Calculated properties

Crystal, Symmetry, Theory, Remark, Result
FeBe₂Si, F-43m, r2SCAN, -, cell volume 153.3 Å³; number of atoms in the cell 16
Ba₂SrLaRuZnO₈, Amm2, HSE06, -, cell volume (Z = 2) 411.8 Å³
MoIr, P-3m1, PBEsol, -, cell volume (Z = 4) 118.6 Å³
NaSnIrH₆, P3m1, WC, -, cell volume 96.65 Å³; number of atoms in the cell 9; volume per atom 10.74 Å³
Au3AgZn2, P4/mmm, HSE06, doubtful: it relaxed to a cell whose proportions differ from the given one's by over 8%, cell volume 98.88 Å³; number of atoms in the cell 6
SrTi₃O₆, P4/mmm, PBEsol, -, cell volume (Z = 1) 113.4 Å³; volume per atom 11.34 Å³
Sr2AlGeAs, P21/m, HSE06, -, cell volume 297.9 Å³; number of atoms in the cell 10; volume per atom 29.79 Å³
In3AlNAs3, Cm, MS-PBEl, -, cell volume 378.4 Å³; number of formula units Z 2
InAlP₂, P-4m2, r2SCAN, -, cell volume 91.86 Å³; number of formula units Z 1; volume per atom 22.96 Å³
Sc₆S₅, C2/m, r2SCAN+rVV10, -, cell volume (Z = 2) 406.8 Å³
LaH2I, R-3m, LDA, -, cell volume (hexagonal axes) 466.2 Å³; number of atoms in the cell 24; volume per atom 19.42 Å³
BeCdSn2As4, I-4, HSE06, -, cell volume (Z = 2) 401.0 Å³